Simulation summary

Task: estimate the DFT-r2SCAN result for TbPdSb2 (#129).
Answer: EFG Vzz (Pd) 3.11 ×10²¹ V/m², EFG asymmetry (Pd) 0.00, absolute value of the nuclear quadrupole coupling constant of palladium 49.6 MHz and highest nuclear quadrupole resonance frequency of palladium 14.9 MHz

Q: What does r2SCAN+rVV10 give for KNaSe (#62)?
A: The EFG Vzz (K) is 1.14 ×10²¹ V/m², the EFG asymmetry (K) is 0.16, the absolute value of the nuclear quadrupole coupling constant of potassium is 1.66 MHz, the highest nuclear quadrupole resonance frequency of potassium is 0.835 MHz, the EFG Vzz (Na) is 0.23 ×10²¹ V/m² and the EFG asymmetry (Na) is 0.04.

Task: estimate the DFT-r2SCAN result for Tl2Ti2O7 (#12).
Answer: EFG Vzz (Tl) -9.05 ×10²¹ V/m², EFG asymmetry (Tl) 0.62, EFG Vzz (Ti) 1.89 ×10²¹ V/m², EFG asymmetry (Ti) 0.94, absolute value of the nuclear quadrupole coupling constant of titanium 11.3 MHz and highest nuclear quadrupole resonance frequency of titanium 2.19 MHz

Q: What does DFT-r2SCAN give for Ca4Pd2N (I4/mmm)?
A: The EFG Vzz (N) is 1.99 ×10²¹ V/m², the EFG asymmetry (N) is 0.00, the absolute value of the nuclear quadrupole coupling constant of nitrogen is 0.984 MHz and the highest nuclear quadrupole resonance frequency of nitrogen is 0.738 MHz.

Task: estimate the DFT-r2SCAN result for Y2TiRh5B2 (P4/mbm).
Answer: EFG Vzz (Y) 8.41 ×10²¹ V/m², EFG asymmetry (Y) 0.32, EFG Vzz (Ti) -0.27 ×10²¹ V/m², EFG asymmetry (Ti) 0.00, absolute value of the nuclear quadrupole coupling constant of titanium 1.62 MHz and highest nuclear quadrupole resonance frequency of titanium 0.347 MHz

Q: What does DFT-r2SCAN give for RbHTeOF4 (#15)?
A: The EFG Vzz (Rb) is 2.69 ×10²¹ V/m², the EFG asymmetry (Rb) is 0.65, the absolute value of the nuclear quadrupole coupling constant of rubidium is 8.68 MHz, the highest nuclear quadrupole resonance frequency of rubidium is 4.63 MHz, the EFG Vzz (H) is 3.36 ×10²¹ V/m² and the EFG asymmetry (H) is 0.12.

Task: estimate the r2SCAN+U+rVV10 result for KLiMnBr6 (#149).
Answer: EFG Vzz (K) -1.02 ×10²¹ V/m², EFG asymmetry (K) 0.00, absolute value of the nuclear quadrupole coupling constant of potassium 1.49 MHz, highest nuclear quadrupole resonance frequency of potassium 0.746 MHz, EFG Vzz (Li) 0.014 ×10²¹ V/m² and EFG asymmetry (Li) 0.00

Q: What does r2SCAN+rVV10 give for CsAuSnS3 (#12)?
A: The EFG Vzz (Cs) is 6.22 ×10²¹ V/m², the EFG asymmetry (Cs) is 0.11, the absolute value of the nuclear quadrupole coupling constant of cesium is 0.516 MHz, the highest nuclear quadrupole resonance frequency of cesium is 0.110 MHz, the EFG Vzz (Sn) is 13.7 ×10²¹ V/m² and the EFG asymmetry (Sn) is 0.76.

Task: estimate the DFT-r2SCAN result for Sc2TaRh5B2 (#127).
Answer: EFG Vzz (Sc) -0.82 ×10²¹ V/m², EFG asymmetry (Sc) 0.33, absolute value of the nuclear quadrupole coupling constant of scandium 4.34 MHz, highest nuclear quadrupole resonance frequency of scandium 0.919 MHz, EFG Vzz (Ta) -1.84 ×10²¹ V/m² and EFG asymmetry (Ta) 0.00

Task: estimate the DFT-r2SCAN result for SrSiF6 (R-3m).
Answer: EFG Vzz (F) 11.7 ×10²¹ V/m² and EFG asymmetry (F) 0.39

Q: What does DFT-r2SCAN give for TlY(SeO4)2 (#12)?
A: The EFG Vzz (Tl) is -5.56 ×10²¹ V/m², the EFG asymmetry (Tl) is 0.03, the EFG Vzz (Y) is -2.99 ×10²¹ V/m², the EFG asymmetry (Y) is 0.47, the EFG Vzz (Se) is -5.99 ×10²¹ V/m² and the EFG asymmetry (Se) is 0.19.

Task: estimate the r2SCAN+rVV10 result for K6CoSe4 (#186).
Answer: EFG Vzz (Co) -0.49 ×10²¹ V/m², EFG asymmetry (Co) 0.00, absolute value of the nuclear quadrupole coupling constant of cobalt 5.03 MHz and highest nuclear quadrupole resonance frequency of cobalt 1.08 MHz

Task: estimate the DFT-r2SCAN result for NiPd2Pt (#99).
Answer: EFG Vzz (Ni) 1.95 ×10²¹ V/m², EFG asymmetry (Ni) 0.00, absolute value of the nuclear quadrupole coupling constant of nickel 7.66 MHz and highest nuclear quadrupole resonance frequency of nickel 3.83 MHz

Task: estimate the DFT-r2SCAN result for BaPt2Ga2 (Fddd).
Answer: EFG Vzz (Ba) 10.5 ×10²¹ V/m², EFG asymmetry (Ba) 0.53, absolute value of the nuclear quadrupole coupling constant of barium 59.7 MHz, highest nuclear quadrupole resonance frequency of barium 31.2 MHz, EFG Vzz (Ga) -11.3 ×10²¹ V/m² and EFG asymmetry (Ga) 0.66

Task: estimate the r2SCAN+rVV10 result for TaIrTe4 (#8).
Answer: EFG Vzz (Ta) -20.1 ×10²¹ V/m², EFG asymmetry (Ta) 0.47, absolute value of the nuclear quadrupole coupling constant of tantalum 1541 MHz and highest nuclear quadrupole resonance frequency of tantalum 323 MHz

Q: What does r2SCAN+U+rVV10 give for CsRb2Mn3Cl9 (#166)?
A: The EFG Vzz (Cs) is 1.79 ×10²¹ V/m², the EFG asymmetry (Cs) is 0.00, the absolute value of the nuclear quadrupole coupling constant of cesium is 0.149 MHz, the highest nuclear quadrupole resonance frequency of cesium is 0.032 MHz, the EFG Vzz (Rb) is 1.03 ×10²¹ V/m² and the EFG asymmetry (Rb) is 0.00.

Task: estimate the r2SCAN+U result for Pu2Br4F (R-3m).
Answer: EFG Vzz (F) 5.97 ×10²¹ V/m² and EFG asymmetry (F) 0.00

Q: What does DFT-r2SCAN give for CaRhTeO6 (P-31c)?
A: The EFG Vzz (Ca) is -1.56 ×10²¹ V/m², the EFG asymmetry (Ca) is 0.82, the absolute value of the nuclear quadrupole coupling constant of calcium is 1.53 MHz, the highest nuclear quadrupole resonance frequency of calcium is 0.305 MHz, the EFG Vzz (Rh) is -17.8 ×10²¹ V/m² and the EFG asymmetry (Rh) is 0.08.

Task: estimate the DFT-r2SCAN result for Ba3Ag3Sn (#12).
Answer: EFG Vzz (Sn) 8.81 ×10²¹ V/m² and EFG asymmetry (Sn) 0.80

Q: What does DFT-r2SCAN give for In5GaSn (Imma)?
A: The EFG Vzz (Ga) is 4.12 ×10²¹ V/m², the EFG asymmetry (Ga) is 0.87, the absolute value of the nuclear quadrupole coupling constant of gallium is 17.0 MHz, the highest nuclear quadrupole resonance frequency of gallium is 9.53 MHz, the EFG Vzz (Sn) is 3.24 ×10²¹ V/m² and the EFG asymmetry (Sn) is 0.07.

Q: What does DFT-r2SCAN give for BaAgF4 (#140)?
A: The EFG Vzz (F) is 10.2 ×10²¹ V/m² and the EFG asymmetry (F) is 0.11.

Q: What does DFT-r2SCAN give for TiNbIn (#194)?
A: The EFG Vzz (Ti) is 2.90 ×10²¹ V/m², the EFG asymmetry (Ti) is 0.00, the absolute value of the nuclear quadrupole coupling constant of titanium is 17.3 MHz, the highest nuclear quadrupole resonance frequency of titanium is 3.71 MHz, the EFG Vzz (Nb) is 0.96 ×10²¹ V/m² and the EFG asymmetry (Nb) is 0.00.

Task: estimate the DFT-r2SCAN result for LiAgZrF6 (#163).
Answer: EFG Vzz (Li) -0.054 ×10²¹ V/m², EFG asymmetry (Li) 0.00, absolute value of the nuclear quadrupole coupling constant of lithium 0.053 MHz, highest nuclear quadrupole resonance frequency of lithium 0.026 MHz, EFG Vzz (Ag) -0.155 ×10²¹ V/m² and EFG asymmetry (Ag) 0.00

Task: estimate the DFT-r2SCAN result for Mn2Sb3Te (#6).
Answer: EFG Vzz (Te) 25.9 ×10²¹ V/m² and EFG asymmetry (Te) 0.32